Computed values

| Compound | Symmetry | Method | Mobility of electrons at 600 K by AMSET [cm²/(V s)] | Peak power factor with electrons at 600 K by AMSET [μW/(cm K²)] | Seebeck coefficient with 10¹⁹ electrons per cm³ at 600 K by AMSET [μV/K] | Peak figure of merit with electrons at 600 K for an assumed lattice | Mobility of electrons at 600 K by AMSET along the second-best axis [cm²/(V s)] | Rate at which polar phonons scatter electrons in the pure crystal at 600 K [per ps] |
|---|---|---|---|---|---|---|---|---|
| tetragonal CaLi2GeO4 | I-42m | AMSET without the carriers' screening of phonons (r2SCAN's bands fitted to HSE06's, with spin-orbit coupling) | 11 | 1.5 | -260 | 0.08 | 11 | 281.1 |
| chalcopyrite LiGaTe2 | I-42d | AMSET without the carriers' screening of phonons (r2SCAN's bands fitted to HSE06's, with spin-orbit coupling) | 12 | 14.1 | -471 | 0.61 | 14 | 138.0 |
| triclinic BiAs2S4 | P1 | AMSET without the carriers' screening of phonons (r2SCAN's bands fitted to HSE06's, with spin-orbit coupling) | 3 | 2.8 | -428 | 0.15 | 3 | 397.5 |
| rhombohedral HfH2S | R3m | AMSET without the carriers' screening of phonons (r2SCAN's bands fitted to HSE06's, with spin-orbit coupling) | 65 | 40.5 | -413 | 1.29 | 89 | 40.5 |